Simulation summary

With r2SCAN+D3(BJ), we obtain for C$_{8}$H$_{7}$Cl$_{4}$N$_{2}$O$_{2}$ in No. 11 (at 4.5 GPa) a change in volume of -14.48 %.
Calculations on hexagonal GaP (at 4 GPa) with HSE06 hybrid DFT yield a change in volume of -4.055 %.
Calculations on NiCN$_{2}$ in No. 187 (at 4 GPa) with GGA-PBEsol yield a change in volume of -5.460 %.
Calculations on the V-Ir-Zn compound VIr$_{2}$Zn in No. 123 (at 4 GPa) with r2SCAN meta-GGA yield a change in volume of -1.560 %.
With r2SCAN meta-GGA, we obtain for the hafnium zirconium nitride Hf$_{2}$Zr$_{3}$N$_{4}$ in No. 164 (at 6 GPa) a change in volume of -2.462 %.
Calculations on ZnS in P63mc (at 10 GPa) with r2SCAN meta-GGA yield a change in volume of -9.652 %.
Calculations on Zr2Sn2S5Se3 in P3m1 (at 8 GPa) with HSE06+D3 yield a change in volume of -16.14 %.
With HSE06 hybrid DFT, we obtain for the titanium iron palladium antimonide Ti$_{2}$FePdSb$_{2}$ in No. 122 (at 10 GPa) a change in volume of -5.571 %.